MgCaBaP2 in Cmc21, p-type conduction by HSE06+SOC -> highest power factor over relaxation time (with a coefficient of at least 100 microvolt per K, 300 K) 4.3 ×10¹⁰ W/(m K² s)
PtKAtO6 in P312 by r2SCAN shifted to the HSE06 gap -> refractive index at long wavelengths 2.33, electronic permittivity 5.42, refractive index at 589 nm 3.01, birefringence at long wavelengths 0.559, birefringence at 589 nm 1.363, onset of direct absorption at 1 per μm 2.34 eV
BaAl2Si in Cmcm by a learned potential, on a structure that the potential relaxed and DFT didn't -> volume by a learned potential, on a structure that it relaxed and DFT didn't 23.96 Å³ per atom, formation energy by a learned potential, on a structure that it relaxed and DFT didn't -0.297 eV per atom, energy above rivals by a learned potential, on a structure that it relaxed and DFT didn't 86 meV per atom
In2K2GeO6 in C2/m by r²SCAN -> mean electron effective mass 0.36 m_e
K2CuC2O6 in Fdd2, (010) face, outermost layer O, subsurface O, half a layer of C and KO, from the bulk band edges by r²SCAN -> surface electron affinity 4.45 eV
Sr2Zn3(PO4)2(TeO3)2 in P21/c by r²SCAN (remark: has imaginary modes) -> most imaginary phonon frequency -66 cm-1, highest phonon frequency 1127 cm-1, highest longitudinal phonon frequency at gamma 1127 cm-1
C11H10AgF3N6O3S in P-1 by r2SCAN+rVV10 -> mean Bader charge (Ag) 0.69 e, mean Bader charge (C) 0.50 e, mean Bader charge (O) -1.40 e, mean Bader charge (N) -0.80 e, mean Bader charge (H) 0.13 e, mean Bader charge (S) 3.51 e
Si3N4 (10-10) [P31c]/Sr2Ta2O7 (010) [Cmcm] stack by r2SCAN+rVV10 -> work of separation 1.89 J/m², shortest distance across 1.64 Å, interface dipole 1.01 eV
CdLiBO3 in P-1 by r²SCAN -> energy above hull 0.0 meV/atom, cohesive energy 5.04 eV/atom, density 4.50 g/cm³; vs measured: density 4.5 g/cm³ (α, triclinic)
C4H8CrO5 in C2/c by r2SCAN+U+rVV10 -> mean Bader basin volume (Cr) 10.0 Å³, mean Bader basin volume (H) 5.3 Å³, mean Bader basin volume (C) 7.9 Å³, mean Bader basin volume (O) 16.1 Å³
TiRb2O3 in Cmce by r²SCAN -> electronic permittivity 2.85, ionic permittivity 4.90, refractive index 1.69, birefringence 0.026, reflectance below the gap 0.065, electronic polarisability 10.9 Å³ per formula unit
Mg3NF3 in Pm-3m, at T = 300 K by r²SCAN -> cubic forces at classical thermal displacements percent of harmonic 14, four phonon percent of heat carrying phonons scattering 16, tunnelling percent of conductivity 3
Ga5Cu2La in Immm, (103) face by r²SCAN -> work function 4.01 eV
ordered In0.25Al0.75As in P-43m, As on the In site by DD-RSH-CAM -> emission width at 300 K (hole capture at charge 0) 0.22 eV
C20H8CoN6S8 in P-1 by r2SCAN+rVV10 -> electrons per atom (filled shells, Co 3d) 7.7, band centre from the valence band top (filled shells, Co 3d) -1.74 eV, electrons per atom (filled shells, C 2p) 2.6, band centre from the valence band top (filled shells, C 2p) -5.66 eV, electrons per atom (filled shells, N 2p) 3.5, band centre from the valence band top (filled shells, N 2p) -4.34 eV
IrInSr2O6 in C2/m by r²SCAN -> elastic constant (C44) 44.8 GPa, elastic constant (C55) 74.5 GPa, elastic constant (C66) 39.4 GPa, elastic constant (C15) -2.1 GPa, elastic constant (C25) -14.3 GPa, elastic constant (C35) -9.0 GPa